Simulation summary

Calculations on H1 Li4 O15 P5 (P-1, No. 2) with r2SCAN yield a mean Bader charge (Li) of 0.92 e, a mean Bader charge (H) of 0.68 e, a mean Bader charge (P) of 3.88 e and a mean Bader charge (O) of -1.58 e. With r2SCAN+rVV10, we obtain for C4H4N4O2Zn (P21/c) an energy above hull of 202 meV/atom, a cohesive energy of 4.78 eV/atom and a density of 2.32 g/cm³. Calculations on Be 1s core electrons in zinc-blende BeS (reference: beryllium, in space group 194) with r2SCAN yield a binding energy from the valence band top of 111.54 eV, a binding energy shift of -0.26 eV, an initial state part of the shift of -1.16 eV and a screening part of the shift of 0.90 eV. Calculations on Ag1 Ba3 O6 Sb1 (R-3c, No. 167) with r2SCAN yield a mean Bader charge (Ag) of 0.53 e, a mean Bader charge (Ba) of 1.56 e, a mean Bader charge (Sb) of 2.93 e and a mean Bader charge (O) of -1.36 e.